* Ca2RhAl3 (R-3m), Ta substituting for Ca, 1 in 8: r2SCAN meta-GGA substitutional energy 1.25 eV
* pyrite-type GeN2 (Pa-3), Li substituting for Ge, 1 in 8: vdW-DF2 (remark: doubtful: it includes the strain energy of another functional's geometry) substitutional energy -0.09 eV
* Ag2 Cs2 S4 Ti1 (P4_2/mcm), Zr_Ti, substitution level 1/4: HSE06 hybrid DFT substitutional energy -0.38 eV
* ordered AlP0.5As0.5 (R3), Ge_P (site 1 of 2), substitution level 1/8: DFT (PBEsol) substitutional energy 1.56 eV
* TiW2Mn (F-43m), Mo substituting for Mn, 1 in 8: r2SCAN meta-GGA substitutional energy -0.29 eV
* Lu1 Zn12 (C2/m), In_Zn (10-fold site), substitution level 1/24: HSE06 hybrid DFT substitutional energy 0.68 eV
* KAuS3 (C2/c), Cs substituting for K, 1 in 6: MACE-MPA-0 (machine-learned potential) (remark: doubtful: it relaxed to a cell whose proportions differ from the given one's by over 8%) substitutional energy -0.11 eV
* Bi2OS2 (Cmme), P substituting for S (4-fold site), 1 in 12: HSE06+D3(BJ) (remark: doubtful: it includes the strain energy of another functional's geometry) substitutional energy 2.14 eV